Computed values

With r2SCAN meta-GGA, we obtain for GaInLi2Se4 in I-4, no. 82 a conventional cell volume (16 atoms) of 397.1 Å³.
Calculations on GaRu4Mn3 in Pmmm, no. 47 with r2SCAN meta-GGA yield a unit-cell volume of 107.0 Å³, a number of atoms in the cell of 8 and a volume per atom of 13.38 Å³.
Calculations on wurtzite mercury sulfide in P6_3mc, no. 186 with r2SCAN+rVV10 yield a cell volume (Z = 2) of 102.5 Å³.
With HSE06 hybrid DFT, we obtain for Al2Nb3 in P4/mbm, no. 127 a volume of the unit cell (10 atoms) of 169.1 Å³.
Calculations on Cu3TlSe3 in R-3, no. 148 with r2SCAN meta-GGA yield a volume of the unit cell (hexagonal axes, 42 atoms) of 946.7 Å³ and a volume per atom of 22.54 Å³.
Calculations on ZnHgK2Br6 in R3, no. 146 with r2SCAN+rVV10 yield a cell volume V (hexagonal axes) of 975.0 Å³ and a number of atoms in the cell of 30.
Calculations on spinel Cr2ZnSe4 with B3LYP yield a unit-cell volume (Z = 8) of 1227 Å³ and a volume per atom of 21.91 Å³.
Calculations on spinel V2CuS4 with r2SCAN0 yield a unit cell volume of 1004 Å³ and a number of atoms in the cell of 56.
With r2SCAN meta-GGA, we obtain for AlGaSrS4 in P4/nbm, no. 125 a unit cell volume (14 atoms) of 333.3 Å³ and a volume per atom of 23.81 Å³.
Calculations on Cu3SbTe4 in C2/m with PET-MAD-S 1.6 (machine-learned potential) yield a conventional cell volume of 384.0 Å³ and a number of atoms in the cell of 16.
Calculations on Al3Pd2La in P6/mmm, no. 191 with DFT (PBE) yield a unit cell volume (Z = 1) of 113.1 Å³.
With HSE06 hybrid DFT, we obtain for Al3RhCu2 in Cmmm, no. 65 a volume of the conventional unit cell of 158.1 Å³ and a number of atoms in the cell of 12.
With vdW-DF3-opt2, we obtain for ZrGeO4 in I41/a a unit cell volume of 253.2 Å³, a number of atoms in the cell of 24 and a volume per atom of 10.55 Å³.
With PET-OMAD-S (machine-learned potential), we obtain for Al4As3Sb in Pmm2, no. 25 a unit cell volume of 194.6 Å³ and a number of formula units Z of 1.
With vdW-DF2, we obtain for SnHf2SSe5 in Cm, no. 8 a conventional cell volume (18 atoms) of 511.4 Å³.
Calculations on Ti2Hf2N4Br3Cl in Pm, no. 6 with PBE+D3(BJ) yield a unit cell volume (12 atoms) of 230.5 Å³ and a volume per atom of 19.20 Å³.